Calculated properties

N12 predicts that CaBaS₂ [#194] has a lowest zone-centre optic mode frequency (negative when imaginary) of 64.34 cm^-1, a mean electronic dielectric constant ε∞ of 4.924, a long-wavelength index of refraction (isotropic average) of 2.219 and a birefringence n∥ − n⊥ relative to the optic axis of 0.087.

EAM (force field) predicts that PdPtTi₂ [#65] has a lowest zone-centre optic mode frequency (negative when imaginary) of 58.99 cm^-1.

DFT-PBEsol gives KAgO2 [C2/c] a lowest zone-centre optic mode frequency (negative when imaginary) of 95.04 cm^-1, a mean electronic dielectric constant ε∞ of 3.843 and a long-wavelength index of refraction (isotropic average) of 1.960.

MACE-MPA-0 (machine-learned potential) gives Ti3WN2 [Imma] a lowest zone-centre optic mode frequency (negative when imaginary) of 36.47 cm^-1.

DFT-PBEsol gives BiGaMg₂O₆ [#146] a lowest zone-centre optic mode frequency (negative when imaginary) of 173.9 cm^-1.

HSE12s predicts that Sn₂AuSrSi [#107] has a lowest zone-centre optic mode frequency (negative when imaginary) of 65.58 cm^-1.

MACE-MPA-0 (machine-learned potential) gives Nb₂TaSb₃ [#44] a lowest zone-centre optic mode frequency (negative when imaginary) of 44.84 cm^-1.

HISS gives InMgZr₂ [#47] a lowest zone-centre optic mode frequency (negative when imaginary) of 120.1 cm^-1.

DFT-PBEsol gives Al₂Ga₂PAs₃ [#156] a lowest zone-centre optic mode frequency (negative when imaginary) of 51.54 cm^-1, an average lattice thermal conductivity at 300 K of 26.27 W/m-K, an in-plane (⊥ c) lattice thermal conductivity at 300 K of 30.98 W/m-K, a c-axis lattice thermal conductivity at 300 K of 16.83 W/m-K and an isotopically pure lattice thermal conductivity κ_pure at 300 K, averaged over x, y and z of 26.54 W/m-K.

DFT-HSE06 gives Pd₂PtMg [#123] (+2% biaxial strain in the (001) plane) a lowest zone-centre optic mode frequency (negative when imaginary) of 109.6 cm^-1.

DFT-PBEsol predicts that Sn₈RhRu₃ [#89] (+2% biaxial strain in the (100) plane) has a lowest zone-centre optic mode frequency (negative when imaginary) of 18.77 cm^-1.

DFT-PBEsol gives Li2HgSnSeTe3 [Cm] (+2.4% uniaxial strain along [010]) a lowest zone-centre optic mode frequency (negative when imaginary) of 31.35 cm^-1.